{"compound": "palladium diarsenide (PdAs2)", "space_group": "No. 15", "method": "r2SCAN+rVV10", "density [g/cm³]": 7.25, "energy above competing phases [meV/atom]": 34, "cohesive energy [eV/atom]": 3.85, "experimental value": "PdAs2 (pyrite, Pa-3): density 7.93 g/cm³ (single crystal, calculated from the measured unit cell)"}
{"compound": "Rb2Co3Pd14", "space_group": "No. 166", "method": "r2SCAN", "volume [Å³ per atom]": 17.0}
{"compound": "Sr2ScNbO6", "space_group": "P21/c", "system": "temperature: 1600", "method": "PET-MAD", "mean linear thermal expansion from 300 K to 1600 K in dynamics under a universal potential [10⁻⁶/K]": 12.2}
{"compound": "VO", "space_group": "Cmcm", "method": "HSE06", "calculated least direct gap [eV]": 3.37}
{"compound": "copper (Cu)", "space_group": "No. 139", "method": "SevenNet-0 (machine-learned potential)", "remark": "doubtful: the cell is unstable against strain in DFT", "elastic constant C11 [GPa]": 124.0, "elastic constant C12 [GPa]": 139.8, "elastic constant C13 [GPa]": 139.2, "elastic constant C33 [GPa]": 125.0, "elastic constant C44 [GPa]": 74.50}
{"compound": "La5Sb2As2Te", "space_group": "No. 194", "system": "spin polarization neglected", "method": "r2SCAN", "volume [Å³ per atom]": 33.0}
{"compound": "ScNbB4", "space_group": "No. 191", "method": "PBEsol", "density [g/cm³]": 5.37, "states at Fermi level [per eV per atom]": 0.16}
{"compound": "ScGaO3", "space_group": "No. 161", "method": "SevenNet-l3i5+D3(BJ) (machine-learned potential)", "volume [Å³ per atom]": 10.8}
{"compound": "LiSr2MnH6", "space_group": "No. 225", "method": "r2SCANh", "energy of formation [eV per atom]": -0.47}
{"compound": "TiSnS4", "space_group": "C2/m", "system": "sheet, 2 layers", "method": "PBE+D3(BJ)", "cleavage energy [J/m²]": 0.41}
{"compound": "LiCaVO4", "space_group": "No. 74", "method": "r2SCAN", "density [g/cm³]": 3.06, "energy above competing phases [meV/atom]": 23, "cohesive energy [eV/atom]": 5.67}
{"compound": "CaCN2", "space_group": "R-3m", "method": "PBE0@PBE", "calculated smallest direct gap [eV]": 6.423}
{"compound": "2H-tin(IV) sulfide", "space_group": "No. 164", "system": "-3% (0001) biaxial strain", "method": "r2SCAN+D3(BJ)", "volume [Å³ per atom]": 22.0}
{"compound": "ordered Sr0.5Ca0.5TiO3", "space_group": "No. 26", "method": "r2SCAN+rVV10", "energy of formation [eV per atom]": -3.51}
{"compound": "Cu2Mn3O8", "space_group": "No. 12", "method": "r2SCAN+rVV10", "largest atomic moment [μB]": 2.49, "magnetisation [T]": 0.00, "lead of parallel spins over the best other order [meV per magnetic atom]": -2}
{"compound": "Zr2SnC MAX phase", "space_group": "P63/mmc", "method": "PBEsol, quasi-harmonic to first order", "mean linear thermal expansion at 300 K by PBEsol [10⁻⁶/K]": 7.4, "mean linear thermal expansion from 300 to 1000 K by PBEsol [10⁻⁶/K]": 8.2, "mean Grüneisen parameter at 300 K by PBEsol": 1.50, "experimental value": "linear thermal expansion coefficient 8.3 10⁻⁶/K (211 MAX phase, polycrystal, dilatometry)"}
{"compound": "Ca2HgN", "space_group": "P-3m1", "method": "r2SCAN+rVV10", "density [g/cm³]": 5.73, "energy above competing phases [meV/atom]": 24, "cohesive energy [eV/atom]": 3.32, "states at Fermi level [per eV per atom]": 0.39}
{"compound": "aluminum arsenite (AlAsO3)", "space_group": "No. 148", "method": "PBE", "calculated least direct gap [eV]": 4.61}
{"compound": "Pd2MnPb", "space_group": "No. 225", "method": "r2SCAN", "largest atomic moment [μB]": 4.29, "magnetisation [T]": 0.76, "size of the spin polarisation at Fermi level [%]": 3, "lead of parallel spins over the best other order [meV per magnetic atom]": 5}
{"compound": "NaAgTe", "space_group": "No. 129", "method": "r2SCAN+rVV10", "density [g/cm³]": 5.72, "energy above competing phases [meV/atom]": -33, "cohesive energy [eV/atom]": 2.91}
{"compound": "Li2Tm3PS4", "space_group": "P3m1", "method": "r2SCAN", "density [g/cm³]": 5.40, "energy above competing phases [meV/atom]": 23}
{"compound": "Ti3Cr4As7", "space_group": "No. 166", "method": "r2SCAN", "energy of formation [eV per atom]": -0.68}
{"compound": "MgNiTi2O6", "space_group": "No. 148", "method": "r2SCAN+U", "density [g/cm³]": 4.48, "energy above competing phases [meV/atom]": 0}
{"compound": "IrTeCl", "space_group": "No. 186", "system": "start: r²SCAN", "method": "G0W0@r2SCAN", "least direct gap by G0W0 from r2SCAN [eV]": 2.44, "excess of the least direct gap over the band gap by G0W0 from r2SCAN [eV]": 0.27}
{"compound": "ordered WS0.5Se1.5", "space_group": "No. 12", "system": "2D sheet, 1L", "method": "PBE+D3(BJ)", "cleavage energy [J/m²]": 0.57}
{"compound": "chalcopyrite ZnSnAs2", "space_group": "I-42d", "system": "(110) surface, 6.2 Å film", "method": "HSE06", "surface ionization energy [eV]": 5.25}
{"compound": "ordered W0.5Mo0.5SSe", "space_group": "No. 8", "system": "2D sheet, 2-layer-thick film", "method": "PBE+D3(BJ)", "cleavage energy [J/m²]": 0.57}
{"compound": "WNiSi", "space_group": "No. 63", "system": "spin polarization neglected", "method": "r2SCAN", "volume [Å³ per atom]": 12.1}
{"compound": "PdI2Br2", "space_group": "No. 55", "method": "rev-vdW-DF2", "net moment [μB per atom]": 0.00}
{"compound": "LaBi3O2Se4", "space_group": "R3m", "method": "HSE06+D3", "calculated band gap [eV]": 1.26}
{"compound": "alpha-PbF2", "space_group": "Pnma", "method": "HSE06", "electronic permittivity": 3.17, "lowest optical vibration [cm⁻¹]": 24, "top vibration frequency [cm⁻¹]": 371, "experimental value": "PbF2 (fluorite, Fm-3m): electronic permittivity 2.9 (approximate value)"}
{"compound": "Th3GeC", "space_group": "No. 63", "method": "r2SCAN", "volume [Å³ per atom]": 24.5}